First-principles data

- V3Cr2Ru (space group P4/mmm): r²SCAN conventional cell volume (Z = 1) 75.17 Å³
- zinc blende magnesium selenide: r²SCAN conventional cell volume 209.5 Å³, number of formula units Z 4